Calculated properties

With r²SCAN, we obtain for rubidium difluoroiodate (Pca2_1, No. 29) a one-dimensional r.m.s. amplitude of vibration of rubidium atoms at 0 K of 0.056 Å, a one-dimensional r.m.s. amplitude of vibration of iodine atoms at 0 K of 0.042 Å, a one-dimensional r.m.s. amplitude of vibration of oxygen atoms at 0 K of 0.077 Å and a one-dimensional r.m.s. amplitude of vibration of fluorine atoms at 0 K of 0.082 Å.
Calculations on sarcopside-type cobalt phosphate (P2_1/c, No. 14) with r2SCAN+U yield a one-dimensional r.m.s. amplitude of vibration of cobalt atoms at 0 K of 0.042 Å, a one-dimensional r.m.s. amplitude of vibration of phosphorus atoms at 0 K of 0.040 Å and a one-dimensional r.m.s. amplitude of vibration of oxygen atoms at 0 K of 0.056 Å.
With r²SCAN, we obtain for SrP8N14 (Cmcm, No. 63) a one-dimensional r.m.s. amplitude of vibration of strontium atoms at 0 K of 0.043 Å, a one-dimensional r.m.s. amplitude of vibration of phosphorus atoms at 0 K of 0.037 Å and a one-dimensional r.m.s. amplitude of vibration of nitrogen atoms at 0 K of 0.052 Å.
With r²SCAN, we obtain for AuIr5S8 (F-43m, No. 216) a one-dimensional r.m.s. amplitude of vibration of gold atoms at 0 K of 0.037 Å, a one-dimensional r.m.s. amplitude of vibration of iridium atoms at 0 K of 0.029 Å and a one-dimensional r.m.s. amplitude of vibration of sulfur atoms at 0 K of 0.044 Å.
With r²SCAN, we obtain for CaBe2P2 (P-3m1, No. 164) a one-dimensional r.m.s. amplitude of vibration of calcium atoms at 0 K of 0.048 Å, a one-dimensional r.m.s. amplitude of vibration of beryllium atoms at 0 K of 0.070 Å and a one-dimensional r.m.s. amplitude of vibration of phosphorus atoms at 0 K of 0.047 Å.
With r²SCAN, we obtain for lutetium niobate (P2/c, No. 13) a one-dimensional r.m.s. amplitude of vibration of lutetium atoms at 0 K of 0.029 Å, a one-dimensional r.m.s. amplitude of vibration of niobium atoms at 0 K of 0.031 Å and a one-dimensional r.m.s. amplitude of vibration of oxygen atoms at 0 K of 0.054 Å.
Calculations on Mn2Ir (Cmcm, No. 63) with r²SCAN yield a one-dimensional r.m.s. amplitude of vibration of manganese atoms at 0 K of 0.040 Å and a one-dimensional r.m.s. amplitude of vibration of iridium atoms at 0 K of 0.028 Å.
Calculations on Ba2Cu2Te2S (C2/m, No. 12) with r2SCAN+rVV10 yield a one-dimensional r.m.s. amplitude of vibration of barium atoms at 0 K of 0.041 Å, a one-dimensional r.m.s. amplitude of vibration of copper atoms at 0 K of 0.059 Å, a one-dimensional r.m.s. amplitude of vibration of tellurium atoms at 0 K of 0.041 Å and a one-dimensional r.m.s. amplitude of vibration of sulfur atoms at 0 K of 0.054 Å.
Calculations on Ba2AlTaO6 (R-3m) with r²SCAN yield a one-dimensional r.m.s. amplitude of vibration of barium atoms at 0 K of 0.036 Å, a one-dimensional r.m.s. amplitude of vibration of aluminum atoms at 0 K of 0.044 Å, a one-dimensional r.m.s. amplitude of vibration of tantalum atoms at 0 K of 0.027 Å and a one-dimensional r.m.s. amplitude of vibration of oxygen atoms at 0 K of 0.056 Å.
Calculations on K2Sb4O11 (C2/m, No. 12) with r²SCAN yield a one-dimensional r.m.s. amplitude of vibration of potassium atoms at 0 K of 0.083 Å, a one-dimensional r.m.s. amplitude of vibration of antimony atoms at 0 K of 0.030 Å and a one-dimensional r.m.s. amplitude of vibration of oxygen atoms at 0 K of 0.057 Å.
Calculations on Pd2In (Pnma, No. 62) with r²SCAN yield a one-dimensional r.m.s. amplitude of vibration of palladium atoms at 0 K of 0.039 Å and a one-dimensional r.m.s. amplitude of vibration of indium atoms at 0 K of 0.037 Å.
Calculations on BaSrGeO4 (P2_12_12_1, No. 19) with r²SCAN yield a one-dimensional r.m.s. amplitude of vibration of barium atoms at 0 K of 0.039 Å, a one-dimensional r.m.s. amplitude of vibration of strontium atoms at 0 K of 0.040 Å, a one-dimensional r.m.s. amplitude of vibration of germanium atoms at 0 K of 0.036 Å and a one-dimensional r.m.s. amplitude of vibration of oxygen atoms at 0 K of 0.066 Å.
With r²SCAN, we obtain for MnPt4 (I4/m, No. 87) a one-dimensional r.m.s. amplitude of vibration of manganese atoms at 0 K of 0.043 Å and a one-dimensional r.m.s. amplitude of vibration of platinum atoms at 0 K of 0.030 Å.
Calculations on Ti2Si (P-62m, No. 189) with r²SCAN yield a one-dimensional r.m.s. amplitude of vibration of titanium atoms at 0 K of 0.041 Å and a one-dimensional r.m.s. amplitude of vibration of silicon atoms at 0 K of 0.047 Å.
Calculations on Hf3Ge2 (P4/mbm, No. 127) with r²SCAN yield a one-dimensional r.m.s. amplitude of vibration of hafnium atoms at 0 K of 0.030 Å and a one-dimensional r.m.s. amplitude of vibration of germanium atoms at 0 K of 0.036 Å.
With r2SCAN+U, we obtain for Sr3NiIrO6 (R-3c, No. 167) a one-dimensional r.m.s. amplitude of vibration of strontium atoms at 0 K of 0.039 Å, a one-dimensional r.m.s. amplitude of vibration of nickel atoms at 0 K of 0.047 Å, a one-dimensional r.m.s. amplitude of vibration of iridium atoms at 0 K of 0.026 Å and a one-dimensional r.m.s. amplitude of vibration of oxygen atoms at 0 K of 0.058 Å.
Calculations on C2H3BF4LiN (P2_1/c, No. 14) with r2SCAN+rVV10 yield a one-dimensional r.m.s. amplitude of vibration of lithium atoms at 0 K of 0.091 Å, a one-dimensional r.m.s. amplitude of vibration of boron atoms at 0 K of 0.067 Å, a one-dimensional r.m.s. amplitude of vibration of carbon atoms at 0 K of 0.083 Å, a one-dimensional r.m.s. amplitude of vibration of nitrogen atoms at 0 K of 0.090 Å, a one-dimensional r.m.s. amplitude of vibration of hydrogen atoms at 0 K of 0.179 Å and a one-dimensional r.m.s. amplitude of vibration of fluorine atoms at 0 K of 0.082 Å.
With r2SCAN+U, we obtain for W3O8 (Pbam) a one-dimensional r.m.s. amplitude of vibration of tungsten atoms at 0 K of 0.026 Å and a one-dimensional r.m.s. amplitude of vibration of oxygen atoms at 0 K of 0.055 Å.
Calculations on U2RhC2 (I4/mmm) with r²SCAN yield a one-dimensional r.m.s. amplitude of vibration of uranium atoms at 0 K of 0.027 Å, a one-dimensional r.m.s. amplitude of vibration of rhodium atoms at 0 K of 0.040 Å and a one-dimensional r.m.s. amplitude of vibration of carbon atoms at 0 K of 0.061 Å.
Calculations on spinel CuIn5S8 with r²SCAN yield a one-dimensional r.m.s. amplitude of vibration of copper atoms at 0 K of 0.055 Å, a one-dimensional r.m.s. amplitude of vibration of indium atoms at 0 K of 0.041 Å and a one-dimensional r.m.s. amplitude of vibration of sulfur atoms at 0 K of 0.051 Å.
With r2SCAN+rVV10, we obtain for BaCa4Se5 (C2/m) a one-dimensional r.m.s. amplitude of vibration of barium atoms at 0 K of 0.038 Å, a one-dimensional r.m.s. amplitude of vibration of calcium atoms at 0 K of 0.053 Å and a one-dimensional r.m.s. amplitude of vibration of selenium atoms at 0 K of 0.044 Å.
With r²SCAN, we obtain for Zn4B6O13 (I-43m, No. 217) a one-dimensional r.m.s. amplitude of vibration of zinc atoms at 0 K of 0.040 Å, a one-dimensional r.m.s. amplitude of vibration of boron atoms at 0 K of 0.048 Å and a one-dimensional r.m.s. amplitude of vibration of oxygen atoms at 0 K of 0.049 Å.
With r²SCAN, we obtain for defect chalcopyrite manganese thiogallate a one-dimensional r.m.s. amplitude of vibration of manganese atoms at 0 K of 0.051 Å, a one-dimensional r.m.s. amplitude of vibration of gallium atoms at 0 K of 0.044 Å and a one-dimensional r.m.s. amplitude of vibration of sulfur atoms at 0 K of 0.053 Å.
Calculations on La4Ti3O12 (R-3, No. 148) with r²SCAN yield a one-dimensional r.m.s. amplitude of vibration of lanthanum atoms at 0 K of 0.035 Å, a one-dimensional r.m.s. amplitude of vibration of titanium atoms at 0 K of 0.038 Å and a one-dimensional r.m.s. amplitude of vibration of oxygen atoms at 0 K of 0.059 Å.